Computed values

ilmenite-type O3SnZn by r2SCAN -> rate of change of band-gap energy with temperature at room temperature -0.72 meV/K, zero-point renormalisation (ZPR) of Eg -422 meV, band gap renormalization at room temperature -539 meV, temperature-induced bandgap shift from 0 K to 300 K -117 meV, average ion-clamped dielectric constant 4.30
OI-HfO2 by r2SCAN -> rate of change of band-gap energy with temperature at room temperature -0.74 meV/K, zero-point renormalisation (ZPR) of Eg -520 meV, band gap renormalization at room temperature -639 meV, temperature-induced bandgap shift from 0 K to 300 K -119 meV, average ion-clamped dielectric constant 4.70 [experiment: HfO2 (phase not stated): electronic permittivity 4 (refractive index squared)]
Ca2FN in Fd-3m, #227 by r2SCAN -> rate of change of band-gap energy with temperature at room temperature -1.10 meV/K, zero-point renormalisation (ZPR) of Eg -491 meV, band gap renormalization at room temperature -692 meV, temperature-induced bandgap shift from 0 K to 300 K -201 meV, average ion-clamped dielectric constant 4.00
Cu2S4SiZn in Pc, #7 by r2SCAN -> electron-phonon contribution to the band gap temperature coefficient at room temperature (fixed lattice) -0.32 meV/K, electron-phonon zero-point renormalization of the band gap (fixed lattice) -101 meV, fixed-lattice el-ph ΔEg(300 K) including ZPR -156 meV
ordered In0.875Al0.125P in F-43m, #216 by r2SCAN -> thermal expansion contribution to the band gap temperature coefficient at room temperature -0.07 meV/K, band gap shift due to zero-point lattice expansion -25 meV, ΔEg(300 K) from thermal expansion (incl. zero-point) -32 meV